- rhombohedral BaRhZnIn in R3m: r²SCAN electric field gradient (EFG) Vzz at zinc nuclei 8.50 ×10²¹ V/m², electric field gradient asymmetry η at the zinc nucleus 0.00, absolute value of the nuclear quadrupole coupling constant of zinc 25.1 MHz, highest pure quadrupole resonance frequency of zinc 7.52 MHz, electric field gradient (EFG) Vzz at indium nuclei 0.53 ×10²¹ V/m², electric field gradient asymmetry η at the indium nucleus 0.00
- anti-CdCl2-type cesium monoxide: r2SCAN+rVV10 electric field gradient (EFG) Vzz at cesium nuclei 5.26 ×10²¹ V/m², electric field gradient asymmetry η at the cesium nucleus 0.00, absolute value of the nuclear quadrupole coupling constant of cesium 0.436 MHz, highest pure quadrupole resonance frequency of cesium 0.093 MHz, electric field gradient (EFG) Vzz at oxygen nuclei 0.25 ×10²¹ V/m², electric field gradient asymmetry η at the oxygen nucleus 0.00
- trigonal Ba3SrRe2N6 in P-3m1: r²SCAN electric field gradient (EFG) Vzz at strontium nuclei -9.26 ×10²¹ V/m², electric field gradient asymmetry η at the strontium nucleus 0.00, absolute value of the nuclear quadrupole coupling constant of strontium 68.3 MHz, highest pure quadrupole resonance frequency of strontium 11.4 MHz, electric field gradient (EFG) Vzz at rhenium nuclei 67.9 ×10²¹ V/m², electric field gradient asymmetry η at the rhenium nucleus 0.00
- tetragonal SrPt2Ga2 in I4/mmm: r²SCAN electric field gradient (EFG) Vzz at strontium nuclei 5.25 ×10²¹ V/m², electric field gradient asymmetry η at the strontium nucleus 0.00, absolute value of the nuclear quadrupole coupling constant of strontium 38.7 MHz, highest pure quadrupole resonance frequency of strontium 6.46 MHz, electric field gradient (EFG) Vzz at gallium nuclei -1.26 ×10²¹ V/m², electric field gradient asymmetry η at the gallium nucleus 0.00
- orthorhombic Ce2YbPdPt2Sn3 in Amm2: r²SCAN electric field gradient (EFG) Vzz at palladium nuclei -1.33 ×10²¹ V/m², absolute value of the nuclear quadrupole coupling constant of palladium 21.2 MHz, highest pure quadrupole resonance frequency of palladium 5.99 MHz
- tetragonal La2Ni4ZnP3 in P-4m2: r²SCAN electric field gradient (EFG) Vzz at lanthanum nuclei 3.33 ×10²¹ V/m², electric field gradient asymmetry η at the lanthanum nucleus 0.36, absolute value of the nuclear quadrupole coupling constant of lanthanum 16.6 MHz, highest pure quadrupole resonance frequency of lanthanum 3.50 MHz, electric field gradient (EFG) Vzz at zinc nuclei 0.01 ×10²¹ V/m²
- orthorhombic CaY4Sb5 in Immm: r2SCAN+rVV10 electric field gradient (EFG) Vzz at calcium nuclei -0.80 ×10²¹ V/m², electric field gradient asymmetry η at the calcium nucleus 0.10, absolute value of the nuclear quadrupole coupling constant of calcium 0.786 MHz, highest pure quadrupole resonance frequency of calcium 0.168 MHz
- tetragonal Hf5FeCo4 in P4/mmm: r²SCAN electric field gradient (EFG) Vzz at iron nuclei 0.78 ×10²¹ V/m², electric field gradient asymmetry η at the iron nucleus 0.00
- rhombohedral LaY3Al8 in R3m: r²SCAN electric field gradient (EFG) Vzz at lanthanum nuclei -0.85 ×10²¹ V/m², electric field gradient asymmetry η at the lanthanum nucleus 0.00, absolute value of the nuclear quadrupole coupling constant of lanthanum 4.21 MHz, highest pure quadrupole resonance frequency of lanthanum 0.903 MHz
- tetragonal cobalt(III) phosphate in I-4: r2SCAN+U electric field gradient (EFG) Vzz at cobalt nuclei 18.2 ×10²¹ V/m², electric field gradient asymmetry η at the cobalt nucleus 0.00, absolute value of the nuclear quadrupole coupling constant of cobalt 184 MHz, highest pure quadrupole resonance frequency of cobalt 39.5 MHz, electric field gradient (EFG) Vzz at phosphorus nuclei -0.31 ×10²¹ V/m², electric field gradient asymmetry η at the phosphorus nucleus 0.00
- KLiO in Pnma: r²SCAN electric field gradient (EFG) Vzz at potassium nuclei -1.43 ×10²¹ V/m², electric field gradient asymmetry η at the potassium nucleus 0.53, absolute value of the nuclear quadrupole coupling constant of potassium 2.08 MHz, highest pure quadrupole resonance frequency of potassium 1.09 MHz, electric field gradient (EFG) Vzz at lithium nuclei 0.55 ×10²¹ V/m², electric field gradient asymmetry η at the lithium nucleus 0.50